DFT results

At the DFT (r2SCAN) level, TlSc31O32(O2)16 (Cm) shows a cell volume V (Z = 2) of 2037 Å³.
At the PET-OMat-S (machine-learned potential) level, BaMg2Cu2 (I4/mmm) shows a conventional cell volume (Z = 2) of 238.5 Å³.
At the r²SCAN+rVV10 level, MgVO₂ (R3̄m) shows a volume of the unit cell (hexagonal axes, Z = 3) of 113.4 Å³.
At the PET-MAD-S 1.6 (machine-learned potential) level, Ba₂ZrHfO₆ (P4/mmm) shows a cell volume of 147.0 Å³ and a number of formula units Z of 1.
At the DFT (r2SCAN) level, InNbS2 (R-3m) shows a unit cell volume (hexagonal axes, 12 atoms) of 257.8 Å³.
According to DFT (PBEsol), rocksalt CsBr (Fm3̄m) has a unit cell volume of 373.3 Å³, a number of atoms in the cell of 8 and a volume per atom of 46.66 Å³.
According to hybrid DFT (HSE06), CsCaSbCl6 (P312) has a cell volume of 337.0 Å³ and a number of formula units Z of 1.
According to DFT (LDA), WCo2Al (Fm-3m) has a volume of the conventional unit cell (Z = 4) of 191.8 Å³.
According to hybrid DFT (HSE06), GeSb3 (R-3m) has a unit-cell volume (hexagonal axes, Z = 6) of 690.2 Å³.
According to r²SCAN+U, Cu₂NiGeO₄ (P2/m) has a unit cell volume of 86.56 Å³, a number of atoms in the cell of 8 and a volume per atom of 10.82 Å³.
According to SCAN+rVV10, Mo₆As₅P (P6̄2m) has a conventional cell volume (12 atoms) of 186.2 Å³.
According to DFT (PBE), CsNaCr₂S₄ (Imma) has a unit cell volume of 670.4 Å³ and a number of atoms in the cell of 32.
At the DFT (r2SCAN) level, ScAsO₃ (Pnma) shows a conventional cell volume of 238.2 Å³ and a number of atoms in the cell of 20.
According to BEEF-vdW, Cu₂ZnSnS₂Se₂ (Fmm2) has a volume of the unit cell (Z = 4) of 725.2 Å³.
At the DFT (PBEsol) level, Zr₂TaVGe₂ (Immm) shows a volume of the conventional unit cell (12 atoms) of 206.9 Å³.
At the DFT (r2SCAN) level, EuCu₂O₄ (I4₁/a) shows a volume of the unit cell of 316.7 Å³, a number of atoms in the cell of 28 and a volume per atom of 11.31 Å³.
At the DFT (LDA) level, WMo₂ (Cmme) shows a cell volume V (12 atoms) of 182.4 Å³.
At the r²SCAN+rVV10 level, Ba₂MgIn₂Se₆ (C2/m) shows a cell volume (22 atoms) of 628.8 Å³.
At the r²SCAN+D3(BJ)-ATM+SOC level, WAl₄ (I4/m) shows a unit-cell volume of 149.4 Å³ and a number of atoms in the cell of 10.
At the DFT (r2SCAN) level, Y₂Co₃RuGe₄ (P4̄m2) shows a cell volume (10 atoms) of 162.0 Å³.
At the DFT (PBEsol) level, ordered In₀.₂₅Al₀.₇₅Sb (Amm2) shows a volume of the unit cell (16 atoms) of 489.0 Å³ and a volume per atom of 30.56 Å³.
At the DFT (r2SCAN) level, La₂RuAlO₆ (R3̄) shows a cell volume V (hexagonal axes, Z = 3) of 350.6 Å³ and a volume per atom of 11.69 Å³.
According to DFT (r2SCAN), Ti₆O (Cmmm) has a unit-cell volume (Z = 2) of 209.1 Å³.
At the DFT (r2SCAN) level, Co₆NiPd (P6₃/mmc) shows a conventional cell volume (Z = 2) of 181.1 Å³.